DFT results

DFT (PBE) run on ilmenite BiNaO3 in R-3, no. 148 finished: cell volume (hexagonal axes, Z = 6) = 453.8 Å³